First-principles data

formula	symmetry	functional	unit cell volume (20 atoms) [Å³]
ruthenium nickel silicide Ru₄NiSi₅	C2/m	DFT-r2SCAN	243.5